With r²SCAN+D4, we obtain for Ra2PO2N2H in Pnma a ρ_calc of 7.33 g/cm³ and a formation energy ΔE_cp relative to the most competing phases of -38 meV atom⁻¹.
Calculations on a-Al0.35Si0.35K0.25Sr0.05O1.4 with r²SCAN+rVV10 (remark: a learned potential made the glass; the cells have voids) yield a density d of 2.52 g/cm³.
With r²SCAN+rVV10, we obtain for a-Ta0.4Si0.39Hf0.21O2.2 (remark: a learned potential made the glass) a volumetric mass density of 5.623 g/cm³, a modulus of elasticity in tension of 77.101 GPa, an average cation coordination number of 4.984, a mean bond distance of 1.875 Å and an E_form of -3.121 eV/atom.
With r²SCAN, we obtain for amorphous B14Fe73Si13 (remark: a learned potential made the glass) a density d of 6.97 g/cm³.
Calculations on rhombohedral Ga3AlSb2As2 in R3m, #160 with r²SCAN yield a ρ_calc of 5.056 g/cm³, a mean nearest-neighbour (NN) spacing of 2.511 Å, a length of lattice vector a of 4.179 Å, a c lattice constant of 41.02 Å and an average Sb-site bond length (4 nearest neighbors) of 2.614 Å.
With r²SCAN, we obtain for orthorhombic HfSn2SiO8 in Cmmm, #65 a ρ_calc of 7.178 g/cm³, a mean nearest-neighbour (NN) spacing of 1.912 Å, a length of lattice vector a of 6.522 Å, a b lattice parameter of 6.575 Å, a c lattice constant of 6.171 Å and an average Hf-site bond length (6 nearest neighbors) of 2.071 Å.
Calculations on tetragonal Ga3CuAs2Se2 in P-4m2, #115 with r²SCAN+rVV10 yield a ρ_calc of 5.47 g/cm³, a formation energy ΔE_cp relative to the most competing phases of 10 meV atom⁻¹ and a cohesive energy of 3.59 eV/atom.
Calculations on tetragonal Al3Ru in P4/nmm, #129 with r²SCAN yield a ρ_calc of 5.302 g/cm³, a mean nearest-neighbour (NN) spacing of 2.621 Å, a length of lattice vector a of 3.231 Å, a c lattice constant of 10.92 Å and an average Ru-site bond length (12 nearest neighbors) of 2.749 Å.
With r²SCAN, we obtain for BF3 in P21/c a ρ_calc of 2.06 g/cm³, a formation energy ΔE_cp relative to the most competing phases of -1089 meV atom⁻¹ and a cohesive energy of 5.17 eV/atom. Measurements on BF3 (phase not stated) find a density of 1.87 g/cm³ (143 K, solid, relative density).
Calculations on orthorhombic Pb2Pt3Te2 in Pmmn, #59 with r²SCAN+rVV10 yield a ρ_calc of 12.22 g/cm³, a formation energy ΔE_cp relative to the most competing phases of 51 meV atom⁻¹, a cohesive energy of 4.54 eV/atom and a DOS at the Fermi level of 0.25 per eV per atom.
With r²SCAN+rVV10, we obtain for a-Si0.34Te0.66 (remark: a learned potential made the glass) a volumetric mass density of 4.394 g/cm³, a modulus of elasticity in tension of 18.884 GPa, an average coordination number of 2.700, a mean bond distance of 2.540 Å and an E_form of 0.020 eV/atom.
Calculations on C15 LuRh2 in Fd-3m with r²SCAN yield a ρ_calc of 12.41 g/cm³, a formation energy ΔE_cp relative to the most competing phases of -55 meV atom⁻¹, a cohesive energy of 5.86 eV/atom and a DOS at the Fermi level of 0.51 per eV per atom.
With r²SCAN, we obtain for Hf2ScRu4In in P2/m a ρ_calc of 11.56 g/cm³, a mean nearest-neighbour (NN) spacing of 2.733 Å, a length of lattice vector a of 7.814 Å, a b lattice parameter of 4.553 Å, a c lattice constant of 7.890 Å and a β angle of the conventional unit cell of 109.6 °.
Calculations on monoclinic C14H16B2FeO4 in C2/m, #12 with r²SCAN+rVV10 yield a ρ_calc of 1.70 g/cm³.
With r²SCAN, we obtain for rhombohedral FeNaO3 in R-3, #148 a ρ_calc of 3.87 g/cm³, a formation energy ΔE_cp relative to the most competing phases of -46 meV atom⁻¹ and a cohesive energy of 4.35 eV/atom.
Calculations on tetragonal Al3ZrSc12 in P4/mmm, #123 with r²SCAN yield a ρ_calc of 3.28 g/cm³.
Calculations on rhombohedral Ga3Co14Y2 in R3m, #160 with r²SCAN yield a ρ_calc of 8.07 g/cm³.
With a learned potential, we obtain for a-Ga0.13As0.22S0.65 a volumetric mass density of 2.947 g/cm³, an atomic density of 38.258 atoms/nm³ and an average coordination number of 2.531.
Calculations on monoclinic RhHf5 in C2/m, #12 with r²SCAN yield a ρ_calc of 13.50 g/cm³, a mean nearest-neighbour (NN) spacing of 2.835 Å, a length of lattice vector a of 10.76 Å, a b lattice parameter of 3.284 Å, a c lattice constant of 7.378 Å and a β angle of the conventional unit cell of 110.1 °.
Calculations on tetragonal Sn8CoMnOs2 in P4212, #90 (2/2 superlattice) with GGA-PBEsol yield a ρ_calc of 10.54 g/cm³, a mean nearest-neighbour (NN) spacing of 2.734 Å, a length of lattice vector a of 6.471 Å, a c lattice constant of 10.87 Å, a mean separation ⟨d⟩ between cobalt and its 10 closest neighbors of 2.757 Å and a mean separation ⟨d⟩ between manganese and its 10 closest neighbors of 2.784 Å.
With r²SCAN, we obtain for Th2TiWN6 in R3 (no spin) a ρ_calc of 10.23 g/cm³ and a cohesive energy of 6.87 eV/atom.
With r²SCAN, we obtain for Cu4ZnS3 in C2 a ρ_calc of 5.40 g/cm³, a formation energy ΔE_cp relative to the most competing phases of 61 meV atom⁻¹ and a cohesive energy of 3.59 eV/atom.
With HSE, we obtain for rhombohedral CsSbS2 in R-3m, #166 a ρ_calc of 4.558 g/cm³, a mean nearest-neighbour (NN) spacing of 2.955 Å, a length of lattice vector a of 4.085 Å, a c lattice constant of 24.11 Å and an average Sb-site bond length (6 nearest neighbors) of 2.786 Å.
With r²SCAN, we obtain for cubic CoY3Ca in Pm-3m, #221 a ρ_calc of 3.95 g/cm³.